Calculated properties

When cubic Nd3Sb5O12 in #217 is calculated with r²SCAN, the C_v(50 K) is 92 J/(mol K), the C_v(100 K) is 206 J/(mol K), the C_v(200 K) is 342 J/(mol K), the C_v(298 K) is 406 J/(mol K), the C_v(600 K) is 470 J/(mol K) and the C_v(1000 K) is 488 J/(mol K).

We ran r²SCAN on monoclinic ZrO2 in P21/c and found that its 50 K vibrational entropy is 1.8 J/(mol K), its 100 K vibrational entropy is 9.6 J/(mol K), its 200 K vibrational entropy is 30.9 J/(mol K), its 298 K vibrational entropy is 51.0 J/(mol K), its 600 K vibrational entropy is 95.7 J/(mol K) and its 1000 K vibrational entropy is 132.0 J/(mol K). Experimentally, it has a standard entropy of 12.03 cal/(mol K) (α, 298 K).

When orthorhombic W3O8 in #55 is calculated with r²SCAN+U, the total DOS at the Fermi energy is 0.07 per eV per atom, the Sommerfeld constant without mass enhancement is 1.8 mJ/(mol K²), the crystal density is 8.07 g/cc and the electronic density of states N(E_F) with SO coupling is 0.07 per eV per atom.

We ran PBEsol+DMFT on tetragonal PdNiSn4 in #123 and found that its γ is 7.308 mJ/(mol K²).